Simulation summary

1. SnS2 in Fd-3m: r2SCAN shifted to the HSE06 gap absorption coefficient at 589 nm from direct transitions 0.00 per μm, ideal PCE at 0.5 μm absorber thickness (direct transitions only) 6.9 %
2. AgSc5Se8 in F-43m: r2SCAN+rVV10 shifted to the HSE06 gap absorption coefficient at 589 nm from direct transitions 0.024 per μm, ideal PCE at 0.5 μm absorber thickness (direct transitions only) 13.3 %
3. TlAg3TiSe4 in P-43m: r2SCAN+rVV10 shifted to the HSE06 gap absorption coefficient at 589 nm from direct transitions 0.00 per μm, ideal PCE at 0.5 μm absorber thickness (direct transitions only) 6.4 %
4. K2FePuO6 in Fm-3m: r2SCAN+U shifted to the HSE06 gap absorption coefficient at 589 nm from direct transitions 0.00 per μm, ideal PCE at 0.5 μm absorber thickness (direct transitions only) 11.0 %
5. Fr2TlInBr6 in Fm-3m: r2SCAN+rVV10 shifted to the HSE06 gap absorption coefficient at 589 nm from direct transitions 0.00 per μm, ideal PCE at 0.5 μm absorber thickness (direct transitions only) 2.6 %
6. Ag4RhF7 in F-43m: r2SCAN shifted to the HSE06 gap absorption coefficient at 589 nm from direct transitions 0.00 per μm, ideal PCE at 0.5 μm absorber thickness (direct transitions only) 8.1 %
7. KAg3HfS4 in P-43m: r2SCAN+rVV10 shifted to the HSE06 gap absorption coefficient at 589 nm from direct transitions 0.00 per μm, ideal PCE at 0.5 μm absorber thickness (direct transitions only) 2.3 %
8. ZnIr2Te4 in Fd-3m: r2SCAN shifted to the HSE06 gap + spin-orbit coupling absorption coefficient at 589 nm from direct transitions 16 per μm, ideal PCE at 0.5 μm absorber thickness (direct transitions only) 15.6 %
9. ZrAuIn in F-43m: r2SCAN shifted to the HSE06 gap absorption coefficient at 589 nm from direct transitions 51 per μm, ideal PCE at 0.5 μm absorber thickness (direct transitions only) 19.3 %